First-principles data

Crystal & Symmetry & Functional & Result \\
\hline
CsGaH3 & P-1 & r²SCAN shifted to the HSE06 gap & long-wavelength refractive index 1.81; high-frequency dielectric constant 3.27; index of refraction n for 589 nm light 1.86; long-wavelength birefringence 0.096; Δn(589 nm) 0.118; ν_d 20 \\
NaSmSe2 & R-3m & r²SCAN+rVV10 shifted to the HSE06 gap & long-wavelength refractive index 2.38; high-frequency dielectric constant 5.67; index of refraction n for 589 nm light 2.55; long-wavelength birefringence 0.134; Δn(589 nm) 0.181; lowest photon energy with direct absorption coefficient α_dir ≥ 1 μm⁻¹ 3.44 eV \\
K2PbSnCl6 & R3 & r²SCAN shifted to the HSE06 gap+SOC & long-wavelength refractive index 1.91; high-frequency dielectric constant 3.63; index of refraction n for 589 nm light 2.00; long-wavelength birefringence 0.041; Δn(589 nm) 0.051; ν_d 11 \\
CaBi4O9 & P2/c & r²SCAN shifted to the HSE06 gap & long-wavelength refractive index 2.35; high-frequency dielectric constant 5.50; index of refraction n for 589 nm light 2.58; long-wavelength birefringence 0.102; Δn(589 nm) 0.129; lowest photon energy with direct absorption coefficient α_dir ≥ 1 μm⁻¹ 2.46 eV \\
Li3Ce2YSe6 & C2/m & r²SCAN shifted to the HSE06 gap & long-wavelength refractive index 2.24; high-frequency dielectric constant 5.02; index of refraction n for 589 nm light 2.32; long-wavelength birefringence 0.085; Δn(589 nm) 0.099; lowest photon energy with direct absorption coefficient α_dir ≥ 1 μm⁻¹ 3.02 eV \\
LiMn2(PO4)2 & P2_1 & r²SCAN+U shifted to the HSE06 gap & long-wavelength refractive index 2.39; high-frequency dielectric constant 5.73; long-wavelength birefringence 0.792; Δn(589 nm) 1.591; lowest photon energy with direct absorption coefficient α_dir ≥ 1 μm⁻¹ 1.17 eV; calculated energy difference ΔE (absorption onset minus band gap) 0.28 eV \\
CsCaPmCl6 & P-31c & r²SCAN+rVV10 shifted to the HSE06 gap & long-wavelength refractive index 1.61; high-frequency dielectric constant 2.60; index of refraction n for 589 nm light 1.63; long-wavelength birefringence 0.006; Δn(589 nm) 0.006; ν_d 43 \\
AgNi2RuO6 & R3 & r²SCAN+U shifted to the HSE06 gap & long-wavelength refractive index 3.95; high-frequency dielectric constant 15.6; index of refraction n for 589 nm light 3.02; long-wavelength birefringence 0.195; Δn(589 nm) 0.130; lowest photon energy with direct absorption coefficient α_dir ≥ 1 μm⁻¹ 1.32 eV \\